DFT results

formula	symmetry	system	method	remark	result
rhombohedral lanthanum aluminate	-	La 3d, reference: fcc lanthanum, in space group 225	r2SCAN	-	initial state part of the shift -3.06 eV; screening part of the shift 3.77 eV
Al17O21N3	P1	hole carriers	HSE06+SOC	The holes are so heavy that they may hop rather than move in bands, which the calculation assumes	highest power factor over relaxation time (300 K) 5.7 ×10¹⁰ W/(m K² s); highest power factor over relaxation time (600 K) 6.1 ×10¹⁰ W/(m K² s); highest power factor over relaxation time (900 K) 7.0 ×10¹⁰ W/(m K² s)
YNpCl6	C2	237Np Mössbauer parameters	r2SCAN+rVV10	-	isomer shift against NpAl2 (Np) 29 mm/s
NbVW14	Cmmm	-	r2SCAN	-	states at the Fermi level per eV per atom of its element (Nb 4d) 0.26; states at the Fermi level per eV per atom of its element (V 3d) 0.50; states at the Fermi level per eV per atom of its element (W 5d) 0.29
LuHBrI	P-3m1	-	PET-MAD-S 1.6+D3(BJ) (machine-learned potential)	-	bulk modulus 32 GPa
CuAuSb3	P-6c2	-	r2SCAN	metallic, and in good metals electrons carry most of the heat	bulk over shear modulus 3.73; longitudinal sound speed 3.31 km/s; transverse sound speed 1.47 km/s; mean sound speed 1.66 km/s; Debye temperature 175 K; minimum lattice thermal conductivity 0.44 W/(m K)
AgGaS2 (silver gallium sulfide)	R-3m	-	PBEsol	-	lowest optical phonon at the zone centre (negative if imaginary) 55.17 cm⁻¹
BiAsS3	P2_1/c	(010)-oriented surface	r2SCAN+rVV10	-	surface energy 0.26 J/m²
Y3Zn2Si4	C2/m	-	r2SCAN	-	density of states within about 0.2 eV of the Fermi level 0.290 states/eV per atom
Ba3AgZn3	C2/m	-	r2SCAN	-	states at the Fermi level 0.89 per eV per atom
RbAlO2	I-42d	-	r2SCAN	-	formation energy -2.79 eV per atom
ordered Sc0.25Ga0.75N	Cm	zirconium on the scandium site	HSE06	further charges may be stable	transition level above valence band (+1/0) 3.36 eV; transition level below conduction band (+1/0) 0.03 eV